DFT results

| formula | space group | theory | density [g/cm3] | decomposition energy (negative if stable) [meV/atom] | E_coh [eV per atom] | density of states at the Fermi level [per eV per atom] |
|---|---|---|---|---|---|---|
| Ni2BeGaGe | P3m1, No. 156 | r2SCAN meta-GGA | 7.27 | 37 | 4.29 | 0.23 |